Simulation summary

Q: What does r2SCAN+rVV10 give for the Li2ZnSe2(001) surface (No. 25)?
A: The surface energy is 0.52 J/m2.

Task: estimate the DFT (r2SCAN) result for the Cs2VOF5(100) surface (No. 107) (12.4 Å film).
Answer: surface energy 0.15 J/m2